Computed values

compound  symmetry  theory  states at the Fermi level [per eV per atom]
Sr2Ni4GaGe3  P-4m2  r²SCAN  0.62
Mg₃Ag₃Al₂ intermetallic  Immm  r²SCAN  0.27
La2Pt4BiSb3  P-4m2  r²SCAN  0.35
TlPdNpTe3  P21/m  r²SCAN+rVV10  0.40
RuCuP  Pmn21  r²SCAN  0.21
WNi2Zn  P4/mmm  r²SCAN  0.62
NbPd₇Pt₄ intermetallic  P1̄  r²SCAN  0.96
BiSc₃AsO  P2₁/m  r²SCAN  0.42
ScNi₂RuC (scandium nickel ruthenium carbide)  P4/mmm  r²SCAN  0.45
TiCr₂Ni₉ intermetallic  P4/mmm  r²SCAN  0.78
La5BiS4  I4/mmm  r²SCAN+rVV10  0.48
NbMnAs₂ (niobium manganese arsenide)  Pnma  r²SCAN  0.26